DFT results

Formula & Symmetry & Functional & Result \\
\hline
monoclinic calcium cadmium zinc oxide (Ca$_{2}$Cd$_{3}$ZnO$_{6}$) & C2 & BLYP & unit cell volume 489.9 Å³; number of formula units Z 2 \\
TiMoSi & P-62m & RPBE & conventional cell volume (9 atoms) 139.0 Å³ \\
hexagonal intermetallic Ti$_{3}$Ni$_{2}$Zn$_{3}$ & P$\bar{6}$2m & optPBE-vdW & cell volume V 117.9 Å³; number of atoms in the cell 8 \\
K3Pb2Cl8 & P-1 & GGA-PBEsol & cell volume (Z = 1) 486.7 Å³ \\
monoclinic KAsS$_{2}$ & Cc & r2SCAN+rVV10 & cell volume V 491.2 Å³; number of formula units Z 4 \\
triclinic strontium manganese oxide (SrMn$_{2}$O$_{4}$) & P$\bar{1}$ & r2SCAN+U+rVV10 & unit cell volume (14 atoms) 184.8 Å³; volume per atom 13.20 Å³ \\
orthorhombic CsAgICl & Cmc2$_{1}$ & r2SCAN+rVV10 & conventional cell volume (16 atoms) 549.9 Å³ \\
orthorhombic zirconium vanadium oxide (Zr$_{11}$VO$_{24}$) & Pmm2 & GGA-PBE & unit cell volume (36 atoms) 412.2 Å³; volume per atom 11.45 Å³ \\
tetragonal strontium lead selenide (Sr$_{3}$PbSe$_{4}$) & P4/mmm & DFT-LDA & volume of the unit cell (8 atoms) 228.1 Å³ \\
Al6S2OSe6 & Imm2 & GGA-PBEsol & unit cell volume (Z = 2) 700.0 Å³; volume per atom 23.33 Å³ \\
NdCo₄Ga & P6/mmm, No. 191 & r²SCAN & conventional cell volume (18 atoms) 268.4 Å³ \\
monoclinic Na$_{2}$(OH)F & P2$_{1}$/m & r2SCAN+rVV10 & cell volume V 108.3 Å³; number of formula units Z 2 \\
PtAuAl2 & Fm-3m & r²SCAN & cell volume (Z = 4) 242.0 Å³ \\
SrCa₂US₆ & R3, No. 146 & r2SCAN+rVV10 & volume of the unit cell (hexagonal axes, 30 atoms) 792.0 Å³ \\
tetragonal thorium indium telluride (ThInTe) & P4/nmm & PET-OMat-S (machine-learned potential) & conventional cell volume (6 atoms) 180.4 Å³ \\
rhombohedral lithium thallium oxide (LiTlO) & R$\bar{3}$m & r2SCAN+rVV10 & cell volume (hexagonal axes, Z = 6) 273.8 Å³ \\
Mn4Co8SnPb3 & Pm-3m & MACE-MPA-0 (machine-learned potential) & volume of the conventional unit cell 227.6 Å³; number of atoms in the cell 16 \\
cubic lead lanthanum oxide (Pb$_{2}$La$_{2}$O$_{7}$) & Fd$\bar{3}$m & r2SCAN+rVV10 & conventional cell volume (88 atoms) 1323 Å³ \\
cubic intermetallic TaZn$_{7}$ & Fm$\bar{3}$m & r²SCAN & volume of the unit cell 473.0 Å³; number of atoms in the cell 32 \\
ilmenite-type ZnGeO$_{3}$ & R$\bar{3}$ & HSE & unit cell volume (hexagonal axes, 30 atoms) 296.5 Å³; volume per atom 9.883 Å³ \\
cubic manganese nickel copper hydride (MnNi$_{6}$CuH$_{2}$) & Fm$\bar{3}$m & r²SCAN & cell volume V (Z = 4) 368.0 Å³; volume per atom 9.200 Å³ \\
monoclinic intermetallic VHg & P2$_{1}$/m & GGA-PBEsol & unit cell volume (4 atoms) 68.85 Å³; volume per atom 17.21 Å³ \\
monoclinic intermetallic Ca$_{2}$MgBi$_{2}$ & Pm & r2SCAN+rVV10 & volume of the conventional unit cell (45 atoms) 1380 Å³ \\
orthorhombic intermetallic Ir$_{4}$CuNi$_{3}$ & Pmm2 & r²SCAN & cell volume (8 atoms) 101.9 Å³ \\